Computed values

stibnite-type Bi2S3, Zr_{Bi} center, 4c (0.01, 0.25, 0.17) by r2SCAN+rVV10 with HSE06 band edges (remark: further charges may be stable) → number of singly occupied orbitals in the +2 charge state 1, number of singly occupied orbitals in the +1 charge state 0.00, number of singly occupied orbitals in the -1 charge state 0.00